{"compound": "Na4La3CeSe8", "space_group": "R-3m, #166", "method": "r²SCAN+rVV10", "me* (∥ ab) [mₑ]": 4.9, "electron mass parallel to the c-axis [mₑ]": 4.7}
{"compound": "Cs3Sc2PuS6", "space_group": "C2/m", "method": "r²SCAN+rVV10", "electron mass 7° off the a-axis [mₑ]": 2.2, "me* along b [mₑ]": 2.5, "electron effective mass me* at 7° from the (001) normal [mₑ]": 3.6}
{"compound": "Na3Sc(PO4)2", "space_group": "C2/m", "method": "DFT (r2SCAN)", "me* along b [mₑ]": 2.4, "conduction-band effective mass along a [mₑ]": 4.0, "electron mass parallel to the c-axis [mₑ]": 19}
{"compound": "Am4Zr3O12", "space_group": "P-1", "method": "DFT (r2SCAN)", "effective electron mass at 3° to the [01−1] direction [mₑ]": 4.4, "effective electron mass at 8° to the [011] direction [mₑ]": 17, "electron eff. mass (8° off the (100) normal) [mₑ]": 24}
{"compound": "InGaTeSe", "space_group": "P3m1, #156", "method": "r²SCAN+rVV10", "me* (∥ ab) [mₑ]": 0.23, "electron mass parallel to the c-axis [mₑ]": 0.11}
{"compound": "Tl2NpO4", "space_group": "I4/mmm", "method": "DFT (r2SCAN)", "me* (∥ ab) [mₑ]": 1.4}
{"compound": "SrFe2I8", "space_group": "C2/m", "method": "r²SCAN+U+rVV10", "me* along b [mₑ]": 2.1, "electron mass 12° off the a-axis [mₑ]": 33, "electron effective mass me* at 12° from the (001) normal [mₑ]": 41}
{"compound": "CsRh(SeO4)2", "space_group": "P-3", "method": "DFT (r2SCAN)", "me* (∥ ab) [mₑ]": 4.0, "electron mass parallel to the c-axis [mₑ]": 19}
{"compound": "FrMn(SeO4)2", "space_group": "C2/m, #12", "method": "r²SCAN+U", "me* along b [mₑ]": 0.91}
{"compound": "BaSrSn", "space_group": "Pnma", "method": "DFT (r2SCAN)", "me* along b [mₑ]": 0.091, "electron mass parallel to the c-axis [mₑ]": 0.53, "conduction-band effective mass along a [mₑ]": 0.56}
{"compound": "MgS2O6F2", "space_group": "P-3, #147", "method": "r²SCAN+rVV10", "me* (∥ ab) [mₑ]": 0.60, "electron mass parallel to the c-axis [mₑ]": 0.62}
{"compound": "CsSmSiS4", "space_group": "P2_12_12_1, #19", "method": "r²SCAN+rVV10", "me* along b [mₑ]": 0.86, "conduction-band effective mass along a [mₑ]": 1.6}
{"compound": "Rb2NdYSe4", "space_group": "P2/m", "method": "r²SCAN+rVV10", "me* along b [mₑ]": 0.47, "electron mass 3° off the a-axis [mₑ]": 0.53, "electron effective mass me* at 3° from the (001) normal [mₑ]": 0.74}
{"compound": "PbSnF6", "space_group": "R-3, #148", "method": "DFT (r2SCAN)", "me* (∥ ab) [mₑ]": 0.75, "electron mass parallel to the c-axis [mₑ]": 0.64}
{"compound": "NaLaCd2O4", "space_group": "I4/mmm, #139", "method": "DFT (r2SCAN)", "me* (∥ ab) [mₑ]": 0.22, "electron mass parallel to the c-axis [mₑ]": 0.20}
{"compound": "K2CeYTe4", "space_group": "P2/m, #10", "method": "r²SCAN+rVV10", "conduction-band effective mass along a [mₑ]": 8.1, "me* along b [mₑ]": 10, "electron effective mass perpendicular to the ab plane [mₑ]": 44}
{"compound": "VO2F", "space_group": "Pbcm, #57", "method": "r²SCAN+rVV10", "electron mass parallel to the c-axis [mₑ]": 3.3, "me* along b [mₑ]": 9.3}
{"compound": "NaSrSb", "space_group": "P-62m", "method": "r²SCAN+rVV10", "me* (∥ ab) [mₑ]": 0.84, "electron mass parallel to the c-axis [mₑ]": 0.12}
{"compound": "Ca2FeN2", "space_group": "C2/m, #12", "method": "DFT (r2SCAN)", "me* along b [mₑ]": 0.45, "electron effective mass me* at 14° from the (001) normal [mₑ]": 3.7, "electron mass 14° off the a-axis [mₑ]": 5.4}
{"compound": "Rb2Pa2NpSe6", "space_group": "C2/m, #12", "method": "r²SCAN+rVV10", "me* along b [mₑ]": 1.0, "effective electron mass at 18° to the [10−1] direction [mₑ]": 1.5, "effective electron mass at 10° to the [101] direction [mₑ]": 2.3}
{"compound": "K5CoPoO2", "space_group": "P4/mmm, #123", "method": "r²SCAN+rVV10", "me* (∥ ab) [mₑ]": 0.87, "electron mass parallel to the c-axis [mₑ]": 0.94}
{"compound": "Cu6As4S9", "space_group": "P1, #1", "method": "DFT (r2SCAN)", "conduction-band effective mass 20° off the ac-plane normal [mₑ]": 0.46, "effective electron mass at 6° to the [10−1] direction [mₑ]": 1.3, "effective electron mass at 14° to the [1−11] direction [mₑ]": 5.5}
{"compound": "FrCuO2", "space_group": "Cmcm", "method": "DFT (r2SCAN)", "electron mass parallel to the c-axis [mₑ]": 0.82, "conduction-band effective mass along a [mₑ]": 8.2, "me* along b [mₑ]": 33}
{"compound": "Na2LiPSe4", "space_group": "I-4, #82", "method": "r²SCAN+rVV10", "me* (∥ ab) [mₑ]": 0.77, "electron mass parallel to the c-axis [mₑ]": 0.61}
{"compound": "Rb2NpS4", "space_group": "I4/mmm, #139", "method": "r²SCAN+rVV10", "me* (∥ ab) [mₑ]": 3.4}
{"compound": "K3EuGe2O7", "space_group": "P6_3/mmc, #194", "method": "DFT (r2SCAN)", "me* (∥ ab) [mₑ]": 7.7, "electron mass parallel to the c-axis [mₑ]": 5.3}
{"compound": "GaPoCl", "space_group": "Pnnm, #58", "method": "r²SCAN+rVV10", "electron mass parallel to the c-axis [mₑ]": 0.13, "conduction-band effective mass along a [mₑ]": 0.30, "me* along b [mₑ]": 0.48}
{"compound": "Cu2SiSe3", "space_group": "Cc", "method": "DFT (r2SCAN)", "conduction-band effective mass at 9° from the c axis [mₑ]": 0.11, "me* along b [mₑ]": 0.17, "electron eff. mass (9° off the (100) normal) [mₑ]": 0.17}
{"compound": "NaTl3In2Br6", "space_group": "C2/m, #12", "method": "r²SCAN+rVV10", "me* along b [mₑ]": 0.31, "me* along [101] [mₑ]": 0.35, "me* along [10−1] [mₑ]": 0.43}
{"compound": "La2UPuN6", "space_group": "P2_1/c, #14", "method": "DFT (r2SCAN)", "electron eff. mass (13° off the (100) normal) [mₑ]": 2.4, "me* along b [mₑ]": 4.3, "conduction-band effective mass at 13° from the c axis [mₑ]": 8.9}
{"compound": "KRaCl3", "space_group": "R-3, #148", "method": "r²SCAN+rVV10", "me* (∥ ab) [mₑ]": 0.50, "electron mass parallel to the c-axis [mₑ]": 0.45}
{"compound": "CsDyMgCl6", "space_group": "P312", "method": "r²SCAN+rVV10", "me* (∥ ab) [mₑ]": 2.2, "electron mass parallel to the c-axis [mₑ]": 11}